We ran HSE06 hybrid DFT on interstitial fluorine (F(i)) diffusion in GeO2 (space group P4_2/mnm) (rutile, q=-1) and found that its migration barrier (along [0 0 1]) is 0.07 eV. When diffusion of oxygen-site fluorine via oxygen vacancies in HfO2 (space group Pca2_1) (polar orthorhombic, q=+1) is calculated with r2SCAN meta-GGA (remark: At the highest saddle the closed shell isn't the lowest electronic state; If the spin changes on the way, to 2 unpaired electrons, the barrier in r2SCAN could be as low as 2.42 eV; If the spin changes on the way, to 2 unpaired electrons, the barrier in HSE06 could be as low as 2.57 eV; In r2SCAN, in the smaller cell, this record's own spin lies at only 1.73 eV at the highest saddle of the path with 2 unpaired electrons), the migration barrier (along [0 0 1]) is 2.74 eV, the top of the highest hop in which the guest moves is 2.65 eV, the upper bound on the migration barrier (within the (0 1 0) plane) is 2.78 eV and the upper bound on the migration barrier (in all three dimensions) is 3.46 eV.